Computed values

compound  symmetry  method  result
Zr<sub>2</sub>Ca<sub>2</sub>O<sub>5</sub>Cl<sub>2</sub>  I4/mmm, no. 139  r²SCAN+rVV10  volume of the conventional unit cell (22 atoms) 373.1 Å³
Sc<sub>2</sub>MgGeN<sub>4</sub>  I-42m, no. 121  PBEsol  unit cell volume (16 atoms) 209.5 Å³
AgCaSeBr  R-3m, no. 166  SevenNet-0+D3(BJ) (machine-learned potential)  unit cell volume (hexagonal axes, 24 atoms) 616.0 Å³
Ti4WCo  Cmmm  MACE-MPA-0 (machine-learned potential)  volume of the conventional unit cell 183.4 Å³; number of formula units Z 2; volume per atom 15.29 Å³
PbRu2O6  P-31m  PBEsol  cell volume V 118.7 Å³; number of formula units Z 1
ZnFeHf<sub>4</sub>  P4/mmm, no. 123  PBEsol  unit cell volume 107.8 Å³; number of atoms in the cell 6; volume per atom 17.96 Å³
KCNSe  Pbcm, no. 57  r2SCAN  conventional cell volume (Z = 4) 361.6 Å³
beta-molybdenum disilicide  P6<sub>2</sub>22, no. 180  PBEsol  unit cell volume (9 atoms) 119.2 Å³